Computed values

crystal	space group	functional	HSE06 Rashba fraction of the CBM spin texture [%]
Al2CaSrSi2N6	P1, triclinic	HSE06 with spin-orbit coupling	0.00